Calculated properties

* Nb2P (No. 51): DFT-r2SCAN partial DOS of Nb 4d states at EF per eV and Nb atom 0.54, partial DOS of P 3p states at EF per eV and P atom 0.070
* Ca3Bi2O7 (Cmc21): DFT-r2SCAN partial DOS of Ca 3d states at EF per eV and Ca atom 0.022, partial DOS of Bi 6s states at EF per eV and Bi atom 0.32, partial DOS of Bi 6p states at EF per eV and Bi atom 0.047, partial DOS of O 2p states at EF per eV and O atom 0.22
* LaMg14Ni (No. 38): DFT-r2SCAN partial DOS of La 5d states at EF per eV and La atom 1.56, partial DOS of La 4f states at EF per eV and La atom 0.075, partial DOS of Ni 3d states at EF per eV and Ni atom 0.47
* MgTi4Te8 (No. 166): r2SCAN+rVV10 partial DOS of Ti 3d states at EF per eV and Ti atom 1.32, partial DOS of Te 5s states at EF per eV and Te atom 0.007, partial DOS of Te 5p states at EF per eV and Te atom 0.13